First-principles data

Crystal & Space group & Functional & Remark & Result \\
\hline
ZrIrAlGa & Cmc2$_{1}$, #36 & PBEsol & - & unit cell volume 265.4 Å³; number of formula units Z 4 \\
hcp Ho & P63/mmc & B3LYP & - & unit cell volume 64.84 Å³; number of atoms in the cell 2 \\
InAl$_{2}$As$_{2}$Sb & Imm2, #44 & MACE-MPA-0 (machine-learned potential) & - & volume of the conventional unit cell 326.4 Å³; number of atoms in the cell 12 \\
Li$_{4}$Mn$_{3}$Ti$_{5}$O$_{16}$ & P2$_{1}$, #4 & r2SCAN+U & - & cell volume V (56 atoms) 594.7 Å³ \\
rock salt tantalum carbide & - & PBE & - & unit cell volume (Z = 4) 89.85 Å³; volume per atom 11.23 Å³ \\
AlB2-type ScB2 & P6/mmm & PBEsol & - & volume of the unit cell (Z = 1) 29.57 Å³ \\
Zr2Si2TeSe & P4mm & r2SCAN & - & cell volume V (6 atoms) 126.8 Å³; volume per atom 21.13 Å³ \\
Mg3BiAs2P & P3m1 & r2SCAN+rVV10 & - & cell volume V 1590 Å³; number of atoms in the cell 70; volume per atom 22.71 Å³ \\
RbOH·H2O & Cmc21 & r2SCAN & - & cell volume 275.3 Å³; number of formula units Z 4 \\
CrMo$_{3}$Ru$_{2}$ & R-3m, #166 & TM & - & conventional cell volume (hexagonal axes, 18 atoms) 262.7 Å³ \\
Li$_{3}$B$_{2}$Cl$_{9}$ & P-1, #2 & r2SCAN+rVV10 & - & unit cell volume (28 atoms) 601.2 Å³ \\
delta-TaN & Fm-3m & SOGGA11 & - & cell volume (8 atoms) 85.13 Å³; volume per atom 10.64 Å³ \\
AgCuAl$_{2}$ & Pmm2, #25 & r2SCAN+rVV10 & - & unit cell volume (Z = 1) 58.28 Å³ \\
V$_{5}$Mo & C2/m, #12 & HSE06 & doubtful: it relaxed to a cell whose proportions differ from the given one's by over 8% & conventional cell volume 161.4 Å³; number of formula units Z 2 \\
ZnSc$_{2}$O$_{4}$ & Fd-3m, #227 & r2SCAN+rVV10 & - & cell volume V 659.7 Å³; number of atoms in the cell 56 \\
Hf$_{3}$N & P2$_{1}$/m, #11 & r2SCAN & - & cell volume V (8 atoms) 138.6 Å³ \\